DFT results

| formula | symmetry | method | result |
|---|---|---|---|
| triclinic Rb2B4O5(OH)4·H2O | P-1, #2 | DFT (r2SCAN) | electron effective mass me* (23° off the b-axis) 0.55 m_e; electron effective mass at 12° from the a axis 0.59 m_e; effective electron mass at 14° to the ab-plane normal 0.64 m_e |
| tetragonal Rb2SiCl5F | I4mm, #107 | r²SCAN+rVV10 | me* (∥ ab) 0.57 m_e; me*[001] 0.71 m_e |
| trigonal SrTmInBr6 | P-31c, #163 | r²SCAN+rVV10 | me* (∥ ab) 1.5 m_e; me*[001] 0.90 m_e |
| triclinic Hf3ZrO8 | P-1, #2 | DFT (r2SCAN) | electron effective mass at 12° from the normal to the bc plane 1.1 m_e; me* (10° from [001]) 1.4 m_e; electron effective mass me* (13° off the b-axis) 6.5 m_e |
| triclinic AgMnHF6 | P1, #1 | r²SCAN+U | electron mass 22° off the [1−10] direction 0.44 m_e; electron mass 22° off the [011] direction 1.8 m_e; electron mass 10° off the [11−1] direction 20 m_e |
| rhombohedral Tl2BiInBr6 | R3, #146 | r²SCAN+rVV10 | me* (∥ ab) 2.4 m_e; me*[001] 1.0 m_e |
| Th2(CN2)N2 | I4/mmm | DFT (r2SCAN) | me* (∥ ab) 0.48 m_e; me*[001] 2.4 m_e |
| tetragonal Cd2GeTe4 | I-4, #82 | r²SCAN+rVV10 | me* (∥ ab) 0.17 m_e; me*[001] 0.20 m_e |
| orthorhombic Ra2ZnP2 | Ibam, #72 | r²SCAN+rVV10 | me*[001] 0.28 m_e; electron mass parallel to the b-axis 0.74 m_e; electron mass parallel to the a-axis 0.77 m_e |
| monoclinic Mn3In2F8 | C2/m, #12 | r²SCAN+U+rVV10 | me* (2° from [001]) 0.63 m_e; electron mass parallel to the b-axis 1.2 m_e; electron effective mass at 2° from the normal to the bc plane 3.4 m_e |
| triclinic C8H6N4OS | P-1, #2 | r²SCAN+rVV10 | electron effective mass me* (11° off the b-axis) 2.8 m_e; electron effective mass at 25° from the a axis 4.8 m_e; electron mass 10° off the [1−11] direction 12 m_e |
| orthorhombic NbO(PO4) | Pnma, #62 | DFT (r2SCAN) | electron mass parallel to the a-axis 2.9 m_e; me*[001] 4.5 m_e; electron mass parallel to the b-axis 5.4 m_e |
| tetragonal Pa6CCl15 | I4mm, #107 | r²SCAN+rVV10 | me* (∥ ab) 19 m_e; me*[001] 29 m_e |
| monoclinic Fe8SiO12 | P2_1/m, #11 | r²SCAN+U | electron mass parallel to the b-axis 8.2 m_e |
| orthorhombic AgCrSnSe4 | Imma, #74 | DFT (r2SCAN) | me*[001] 0.14 m_e; electron mass parallel to the a-axis 0.18 m_e; electron mass parallel to the b-axis 0.37 m_e |
| orthorhombic La4FeSb2S10 | Pbcm, #57 | DFT (r2SCAN) | me*[001] 1.1 m_e; electron mass parallel to the b-axis 10 m_e; electron mass parallel to the a-axis 17 m_e |
| Rb3Pb2I2Br5 | I4/mmm | r²SCAN+rVV10 | me* (∥ ab) 0.22 m_e; me*[001] 5.5 m_e |
| monoclinic RbKVSeS2 | C2/m, #12 | r²SCAN+rVV10 | electron effective mass at 19° from the normal to the bc plane 1.4 m_e; me* (19° from [001]) 4.0 m_e; electron mass parallel to the b-axis 6.7 m_e |
| trigonal RaV2F6 | P-31m, #162 | r²SCAN+U | me* (∥ ab) 0.52 m_e; me*[001] 0.56 m_e |
| Na4RhPu3S8 | R-3m | DFT (r2SCAN) | me* (∥ ab) 0.51 m_e; me*[001] 0.93 m_e |
| SbO(AsO4) | C2/c | DFT (r2SCAN) | effective electron mass along c* 0.41 m_e; electron mass parallel to the b-axis 0.45 m_e; electron mass parallel to the a-axis 0.49 m_e |
| RbNa3Ag2Sb2 | Pm | r²SCAN+rVV10 | electron mass parallel to the b-axis 0.17 m_e; effective electron mass at 8° to the ab-plane normal 0.31 m_e; electron effective mass at 8° from the a axis 0.48 m_e |
| trigonal CsGd(SeO4)2 | P-3, #147 | DFT (r2SCAN) | me* (∥ ab) 2.1 m_e; me*[001] 2.6 m_e |
| orthorhombic BeSeO3·H2O | P2_12_12_1, #19 | DFT (r2SCAN) | me*[001] 1.3 m_e; electron mass parallel to the b-axis 3.0 m_e; electron mass parallel to the a-axis 12 m_e |